First-principles data

## RhBa4SbO8 in Cmmm
r²SCAN + spin-orbit coupling results
r2SCAN band gap with spin-orbit coupling: 0.49 eV

## ZrS2Cl2 in C2/m
r²SCAN + spin-orbit coupling results
r2SCAN band gap with spin-orbit coupling: 1.67 eV

## PdNa2O2 in Cmc21
r²SCAN + spin-orbit coupling results
r2SCAN band gap with spin-orbit coupling: 1.86 eV

## MgCu2SiTe4 in I-42m
r²SCAN + spin-orbit coupling results
r2SCAN band gap with spin-orbit coupling: 0.88 eV

## Ca8Sb4H2O in I4/mmm
r²SCAN + spin-orbit coupling results
r2SCAN band gap with spin-orbit coupling: 1.03 eV

## CaNaRbCl4 in Imma
r²SCAN + spin-orbit coupling results
r2SCAN band gap with spin-orbit coupling: 5.42 eV

## In(SeO4)F in C2/m
r²SCAN + spin-orbit coupling results
r2SCAN band gap with spin-orbit coupling: 3.36 eV

## La3YN4 in P2/c
r²SCAN + spin-orbit coupling results
r2SCAN band gap with spin-orbit coupling: 0.30 eV

## Al2Bi2K2O7 in P-3m1
r²SCAN + spin-orbit coupling results
r2SCAN band gap with spin-orbit coupling: 3.53 eV

## CaK6I8 in Fm-3m
r²SCAN + spin-orbit coupling results
r2SCAN band gap with spin-orbit coupling: 4.48 eV

## C40 CrSi2 in P6222
r²SCAN + spin-orbit coupling results
r2SCAN band gap with spin-orbit coupling: 0.57 eV
experiment: band gap 0.35 eV (C40, single crystal)